orthorhombic Rh₂VSi (No. 63)
functional: r2SCAN
zz component of the Si electric-field-gradient tensor in its principal axis system: 3.84 ×10²¹ V/m²
ηQ(Si): 0.45

tetragonal HfCuGa₅ (No. 123)
functional: r2SCAN
zz component of the Hf electric-field-gradient tensor in its principal axis system: -6.75 ×10²¹ V/m²
ηQ(Hf): 0.00
absolute value of the nuclear quadrupole coupling constant of hafnium: 550 MHz
highest nuclear quadrupole resonance frequency of hafnium: 118 MHz
zz component of the Cu electric-field-gradient tensor in its principal axis system: 1.37 ×10²¹ V/m²
ηQ(Cu): 0.00

tetragonal Ti₂Ag (No. 139)
functional: r2SCAN
zz component of the Ti electric-field-gradient tensor in its principal axis system: 0.69 ×10²¹ V/m²
ηQ(Ti): 0.00
absolute value of the nuclear quadrupole coupling constant of titanium: 4.15 MHz
highest nuclear quadrupole resonance frequency of titanium: 0.888 MHz
zz component of the Ag electric-field-gradient tensor in its principal axis system: -4.73 ×10²¹ V/m²
ηQ(Ag): 0.00

tetragonal MgNiSi (No. 139)
functional: r2SCAN
zz component of the Mg electric-field-gradient tensor in its principal axis system: -0.90 ×10²¹ V/m²
ηQ(Mg): 0.00
absolute value of the nuclear quadrupole coupling constant of magnesium: 4.32 MHz
highest nuclear quadrupole resonance frequency of magnesium: 1.30 MHz
zz component of the Ni electric-field-gradient tensor in its principal axis system: -1.81 ×10²¹ V/m²
ηQ(Ni): 0.27